First-principles data

We ran r²SCAN+U on Sr2MnSnO6 (P4/mmm) and found that its energy above the hull (EAH) is 62 meV per atom, its density is 6.04 g cm⁻³ and its formation energy with SOC is -2.497 eV/atom.

We ran r²SCAN on Sc3ZnGa3 (C2/m) and found that its bulk modulus is 87 GPa.

We ran r²SCAN on D019 MoIr3 and found that its λ at the reflectance dip is 720 nm and its reflectivity at the bottom of the spectral dip is 57 %.

We ran r²SCAN+rVV10 on BaRh2Sb (R-3m) and found that its Ba-site Vzz is -18.3 ×10²¹ V/m², its ηQ(Ba) is 0.00, its abs(CQ) for Ba is 105 MHz, its maximum barium nuclear quadrupole resonance (NQR) frequency is 52.3 MHz, its Rh-site Vzz is 5.42 ×10²¹ V/m² and its ηQ(Rh) is 0.00.

When V2CTe (P63/mmc) is calculated with r²SCAN, the calculated energy band gap is 0.00 eV.

We ran r²SCAN on Sc4Pt5In (P4/mmm) and found that its ΔHf is -1.17 eV/atom.

When RbAgZrBr6 (P-31c) is calculated with r²SCAN+rVV10, the energy separation ΔE to the next valence band is 0.00 eV.

When Na on Zn's site next to a vacancy of Zn in zinc-blende ZnS (F-43m) is calculated with HSE (remark: the host may rearrange around Na_Zn–v_Zn(0); Na_Zn–v_Zn can rearrange into a lower defect; the host may rearrange around v_Zn(+1)), the pair binding energy (Na_Zn′ + V_Zn• -> (Na_Zn-V_Zn)×, > 0 is attractive) is 1.20 eV.

When HfPt3S8 (P-3m1) (+1.5% biaxial strain parallel to (0001)) is calculated with MACE-MPA-0+D3(BJ) (machine-learned potential), the softest optical mode frequency at q = 0 (negative if unstable) is 19.31 cm⁻¹.

When FeVSbO6 (P42nm) is calculated with r²SCAN+U and HSE06, the stiffness coefficient c11 is 295 GPa, the stiffness coefficient c12 is 187 GPa, the stiffness coefficient c13 is 165 GPa, the stiffness coefficient c33 is 433 GPa, the stiffness coefficient c44 is 121 GPa and the stiffness coefficient c66 is 214 GPa.

We ran HSE on ZrTi2Al4 (I4/mmm) and found that its bulk modulus is 119 GPa.

We ran r²SCAN with HSE06 band edges on Ru2Si on GaP(110) (remark: this method failed a lab check: a barrier's change between two contacts on one III–V crystal; this method failed a lab check: a barrier's change between two nitrides or other such compounds on Si or Ge) and found that its Schottky barrier to the conduction band is 1.36 eV and its Schottky barrier to the valence band is 0.879 eV.

When electrons in Bi2SnSe4 (R-3m) is calculated with r²SCAN+SOC (remark: The undoped crystal's own electrons and holes change the coefficient by 10 μV/K or more up to 10¹⁸ per cm³ at 300 K, up to 10¹⁹ at 600 K and up to 10²⁰ at 900 K, and the second set's often at heavier doping and lower temperature too. Those values, of which some even have their sign reversed, hang on the gap, and on giving electrons and holes the same relaxation time. r2SCAN usually makes a gap too narrow. HSE06 gives these bands a gap of 0.20 eV), the Seebeck coefficient (1e+18 cm⁻³ doping, 600 K) is 43 uV/K, the Seebeck coefficient (1e+19 cm⁻³ doping, 600 K) is -37 uV/K and the Seebeck coefficient (1e+20 cm⁻³ doping, 600 K) is -86 uV/K.

When Cu2Ga2Te3S (C2) is calculated with GW (G0W0 from r²SCAN), the quasi-particle pole strength at the valence band top is 0.73 and the quasiparticle weight at the conduction band minimum is 0.78.

When Ce2Br5 (P21/m) is calculated with r²SCAN+U, the stiffness coefficient c44 is 18.3 GPa, the stiffness coefficient c55 is 15.0 GPa, the stiffness coefficient c66 is 14.6 GPa, the stiffness coefficient c15 is -3.7 GPa, the stiffness coefficient c25 is -2.6 GPa and the stiffness coefficient c35 is -8.8 GPa.

We ran HSE on a (010)-oriented MnFe3Co2 surface (Cmmm) (6.0 Å thick layer) and found that its electronic density of states near the Fermi level (within about 0.2 eV) is 0.464 states/eV per atom, its spin polarization ratio near the Fermi energy is -46.95 % and its largest atomic spin magnetic moment is 3.363 Bohr magnetons.